KCuSbCl6 (P1) was studied in r2SCAN+rVV10 shifted to the HSE06 gap, where its refractive index at long wavelengths equals 1.93, its electronic permittivity equals 3.72, its refractive index at 589 nm equals 2.03, its birefringence at long wavelengths equals 0.152, its birefringence at 589 nm equals 0.221 and its onset of direct absorption at 1 per μm equals 2.42 eV. Within vdW-DF3-opt2, CsRbNaIrCl₆ (F-43m) is found to have a bulk modulus of 29 GPa.